First-principles data

Compound; Symmetry; System; Theory; Remark; Result
SrInTaO5; C2/c; hole-type charge carriers; HSE06 + spin-orbit coupling; -; "Seebeck coefficient at 900 K (doping 1e+18 per cm³) 792 μV/K; Seebeck coefficient at 900 K (doping 1e+19 per cm³) 593 μV/K; Seebeck coefficient at 900 K (doping 1e+20 per cm³) 395 μV/K; Seebeck coefficient at 900 K (doping 1e+21 per cm³) 198 μV/K"
C8H6CdCl2N4; Cmcm; mobile electrons; HSE06 + spin-orbit coupling; -; "Seebeck coefficient at 900 K (doping 1e+18 per cm³) -752 μV/K; Seebeck coefficient at 900 K (doping 1e+19 per cm³) -554 μV/K; Seebeck coefficient at 900 K (doping 1e+20 per cm³) -355 μV/K; Seebeck coefficient at 900 K (doping 1e+21 per cm³) -147 μV/K"
arsenopyrite FeAsS; -; hole-type charge carriers; r2SCAN + spin-orbit coupling; The undoped crystal's own electrons and holes change the coefficient by 10 μV/K or more up to 10¹⁸ per cm³ at 600 K and up to 10²⁰ at 900 K, and the second set's often at heavier doping and lower temperature too. Those values, of which some even have their sign reversed, hang on the gap, and on giving electrons and holes the same relaxation time. r2SCAN usually makes a gap too narrow; "Seebeck coefficient at 900 K (doping 1e+18 per cm³) -99 μV/K; Seebeck coefficient at 900 K (doping 1e+19 per cm³) 141 μV/K; Seebeck coefficient at 900 K (doping 1e+20 per cm³) 443 μV/K; Seebeck coefficient at 900 K (doping 1e+21 per cm³) 264 μV/K"
KScF4; C2/m; mobile electrons; r2SCAN + spin-orbit coupling; -; "Seebeck coefficient at 900 K (doping 1e+18 per cm³) -735 μV/K; Seebeck coefficient at 900 K (doping 1e+19 per cm³) -536 μV/K; Seebeck coefficient at 900 K (doping 1e+20 per cm³) -338 μV/K; Seebeck coefficient at 900 K (doping 1e+21 per cm³) -142 μV/K"
tetragonal Sr2MgMoO6; -; mobile electrons; r2SCAN + spin-orbit coupling; -; "Seebeck coefficient at 900 K (doping 1e+18 per cm³) -789 μV/K; Seebeck coefficient at 900 K (doping 1e+19 per cm³) -591 μV/K; Seebeck coefficient at 900 K (doping 1e+20 per cm³) -393 μV/K; Seebeck coefficient at 900 K (doping 1e+21 per cm³) -202 μV/K"
Ca(N3)2; Fddd; mobile electrons; HSE06 + spin-orbit coupling; -; "Seebeck coefficient at 900 K (doping 1e+18 per cm³) -653 μV/K; Seebeck coefficient at 900 K (doping 1e+19 per cm³) -455 μV/K; Seebeck coefficient at 900 K (doping 1e+20 per cm³) -265 μV/K; Seebeck coefficient at 900 K (doping 1e+21 per cm³) -120 μV/K"
Sr2Sb2O2S3; C2/m; mobile electrons; r2SCAN + spin-orbit coupling; -; "Seebeck coefficient at 900 K (doping 1e+18 per cm³) -655 μV/K; Seebeck coefficient at 900 K (doping 1e+19 per cm³) -459 μV/K; Seebeck coefficient at 900 K (doping 1e+20 per cm³) -266 μV/K; Seebeck coefficient at 900 K (doping 1e+21 per cm³) -98 μV/K"
TaO2; I4_1/a; mobile electrons; r2SCAN + spin-orbit coupling; The undoped crystal's own electrons and holes change the coefficient by 10 μV/K or more up to 10¹⁹ per cm³ at 600 K and up to 10²⁰ at 900 K, and the second set's often at heavier doping and lower temperature too. Those values hang on the gap, and on giving electrons and holes the same relaxation time. r2SCAN usually makes a gap too narrow. HSE06 gives these bands a gap of 1.07 eV; "Seebeck coefficient at 900 K (doping 1e+18 per cm³) -242 μV/K; Seebeck coefficient at 900 K (doping 1e+19 per cm³) -254 μV/K; Seebeck coefficient at 900 K (doping 1e+20 per cm³) -265 μV/K; Seebeck coefficient at 900 K (doping 1e+21 per cm³) -133 μV/K"
ScNbO4; C2/m; electrons; r2SCAN + spin-orbit coupling; -; "Seebeck coefficient at 900 K (doping 1e+18 per cm³) -662 μV/K; Seebeck coefficient at 900 K (doping 1e+19 per cm³) -464 μV/K; Seebeck coefficient at 900 K (doping 1e+20 per cm³) -270 μV/K; Seebeck coefficient at 900 K (doping 1e+21 per cm³) -98 μV/K"
Cd2Sn2As3P; C2; hole-type charge carriers; r2SCAN + spin-orbit coupling; The undoped crystal's own electrons and holes change the coefficient by 10 μV/K or more up to 10¹⁸ per cm³ at 300 K, up to 10¹⁹ at 600 K and up to 10¹⁹ at 900 K, and the second set's often at heavier doping and lower temperature too. Those values, of which some even have their sign reversed, hang on the gap, and on giving electrons and holes the same relaxation time. r2SCAN usually makes a gap too narrow. HSE06 gives these bands a gap of 0.50 eV; "Seebeck coefficient at 900 K (doping 1e+18 per cm³) -70 μV/K; Seebeck coefficient at 900 K (doping 1e+19 per cm³) 169 μV/K; Seebeck coefficient at 900 K (doping 1e+20 per cm³) 252 μV/K; Seebeck coefficient at 900 K (doping 1e+21 per cm³) 113 μV/K"
CuAl3As2Se2; P-4m2; electrons; r2SCAN + spin-orbit coupling; -; "Seebeck coefficient at 900 K (doping 1e+18 per cm³) -641 μV/K; Seebeck coefficient at 900 K (doping 1e+19 per cm³) -444 μV/K; Seebeck coefficient at 900 K (doping 1e+20 per cm³) -251 μV/K; Seebeck coefficient at 900 K (doping 1e+21 per cm³) -101 μV/K"
Sr5Bi2O2; P4/mmm; mobile electrons; HSE06 + spin-orbit coupling; -; "Seebeck coefficient at 900 K (doping 1e+18 per cm³) -364 μV/K; Seebeck coefficient at 900 K (doping 1e+19 per cm³) -291 μV/K; Seebeck coefficient at 900 K (doping 1e+20 per cm³) -123 μV/K"
LT-ZrMo2O8; -; hole-type charge carriers; r2SCAN + spin-orbit coupling; -; "Seebeck coefficient at 900 K (doping 1e+18 per cm³) 818 μV/K; Seebeck coefficient at 900 K (doping 1e+19 per cm³) 619 μV/K; Seebeck coefficient at 900 K (doping 1e+20 per cm³) 421 μV/K; Seebeck coefficient at 900 K (doping 1e+21 per cm³) 224 μV/K"
Sr3SbBO3; P6_3/mmc; hole-type charge carriers; r2SCAN + spin-orbit coupling; -; "Seebeck coefficient at 900 K (doping 1e+18 per cm³) 807 μV/K; Seebeck coefficient at 900 K (doping 1e+19 per cm³) 609 μV/K; Seebeck coefficient at 900 K (doping 1e+20 per cm³) 412 μV/K; Seebeck coefficient at 900 K (doping 1e+21 per cm³) 222 μV/K"
Ca3GaN3; P63/m; holes; HSE06 + spin-orbit coupling; -; "Seebeck coefficient at 900 K (doping 1e+18 per cm³) 776 μV/K; Seebeck coefficient at 900 K (doping 1e+19 per cm³) 577 μV/K; Seebeck coefficient at 900 K (doping 1e+20 per cm³) 379 μV/K; Seebeck coefficient at 900 K (doping 1e+21 per cm³) 185 μV/K"
Pt5GaP; P4/mmm; electrons; r2SCAN + spin-orbit coupling; The undoped crystal's own electrons and holes change the coefficient by 10 μV/K or more up to 10²¹ per cm³ at 300 K, up to 10²¹ at 600 K and up to 10²¹ at 900 K, and the second set's often at heavier doping and lower temperature too. Those values hang on the overlap, and on giving electrons and holes the same relaxation time. r2SCAN can close a real gap. HSE06 gives these bands no gap; "Seebeck coefficient at 900 K (doping 1e+18 per cm³) -3 μV/K; Seebeck coefficient at 900 K (doping 1e+19 per cm³) -3 μV/K; Seebeck coefficient at 900 K (doping 1e+20 per cm³) -4 μV/K; Seebeck coefficient at 900 K (doping 1e+21 per cm³) -15 μV/K"
BiIn2S4; Imma; hole-type charge carriers; r2SCAN + spin-orbit coupling; The undoped crystal's own electrons and holes change the coefficient by 10 μV/K or more up to 10²¹ per cm³ at 300 K, up to 10²¹ at 600 K and up to 10²¹ at 900 K, and the second set's often at heavier doping and lower temperature too. Those values, of which some even have their sign reversed, hang on the overlap, and on giving electrons and holes the same relaxation time. r2SCAN can close a real gap. HSE06 gives these bands no gap; "Seebeck coefficient at 900 K (doping 1e+18 per cm³) -9 μV/K; Seebeck coefficient at 900 K (doping 1e+19 per cm³) -9 μV/K; Seebeck coefficient at 900 K (doping 1e+20 per cm³) -10 μV/K; Seebeck coefficient at 900 K (doping 1e+21 per cm³) -16 μV/K"
TiTa(PO4)3; R3c; hole-type charge carriers; HSE06 + spin-orbit coupling; The holes are so heavy that they may hop rather than move in bands, which the calculation assumes; "Seebeck coefficient at 900 K (doping 1e+18 per cm³) 818 μV/K; Seebeck coefficient at 900 K (doping 1e+19 per cm³) 620 μV/K; Seebeck coefficient at 900 K (doping 1e+20 per cm³) 422 μV/K; Seebeck coefficient at 900 K (doping 1e+21 per cm³) 224 μV/K"
Sr2ZnGe2OS6; P-421m; electrons; r2SCAN + spin-orbit coupling; -; "Seebeck coefficient at 900 K (doping 1e+18 per cm³) -540 μV/K; Seebeck coefficient at 900 K (doping 1e+19 per cm³) -346 μV/K; Seebeck coefficient at 900 K (doping 1e+20 per cm³) -184 μV/K; Seebeck coefficient at 900 K (doping 1e+21 per cm³) -70 μV/K"
SrHfO3; Cmcm; electrons; r2SCAN + spin-orbit coupling; -; "Seebeck coefficient at 900 K (doping 1e+18 per cm³) -633 μV/K; Seebeck coefficient at 900 K (doping 1e+19 per cm³) -436 μV/K; Seebeck coefficient at 900 K (doping 1e+20 per cm³) -250 μV/K; Seebeck coefficient at 900 K (doping 1e+21 per cm³) -117 μV/K"
Ba3Ta2O8; R-3m; mobile electrons; HSE06 + spin-orbit coupling; -; "Seebeck coefficient at 900 K (doping 1e+18 per cm³) -531 μV/K; Seebeck coefficient at 900 K (doping 1e+19 per cm³) -335 μV/K; Seebeck coefficient at 900 K (doping 1e+20 per cm³) -154 μV/K"
ZrSe2S; P2_1/m; hole-type charge carriers; r2SCAN + spin-orbit coupling; The undoped crystal's own electrons and holes change the coefficient by 10 μV/K or more up to 10¹⁸ per cm³ at 600 K and up to 10¹⁹ at 900 K, and the second set's often at heavier doping and lower temperature too. Those values, of which some even have their sign reversed, hang on the gap, and on giving electrons and holes the same relaxation time. r2SCAN usually makes a gap too narrow. HSE06 gives these bands a gap of 1.25 eV; "Seebeck coefficient at 900 K (doping 1e+18 per cm³) -348 μV/K; Seebeck coefficient at 900 K (doping 1e+19 per cm³) 196 μV/K; Seebeck coefficient at 900 K (doping 1e+20 per cm³) 378 μV/K; Seebeck coefficient at 900 K (doping 1e+21 per cm³) 190 μV/K"
K2PdSe2; Immm; holes; r2SCAN + spin-orbit coupling; The undoped crystal's own electrons and holes change the coefficient by 10 μV/K or more up to 10¹⁹ per cm³ at 900 K, and the second set's often at heavier doping and lower temperature too. Those values, of which some even have their sign reversed, hang on the gap, and on giving electrons and holes the same relaxation time. r2SCAN usually makes a gap too narrow. HSE06 gives these bands a gap of 1.62 eV; "Seebeck coefficient at 900 K (doping 1e+18 per cm³) -99 μV/K; Seebeck coefficient at 900 K (doping 1e+19 per cm³) 581 μV/K; Seebeck coefficient at 900 K (doping 1e+20 per cm³) 437 μV/K; Seebeck coefficient at 900 K (doping 1e+21 per cm³) 240 μV/K"
CdZnTe2; P3m1; mobile electrons; HSE06 + spin-orbit coupling; -; "Seebeck coefficient at 900 K (doping 1e+18 per cm³) -368 μV/K; Seebeck coefficient at 900 K (doping 1e+19 per cm³) -185 μV/K; Seebeck coefficient at 900 K (doping 1e+20 per cm³) -72 μV/K"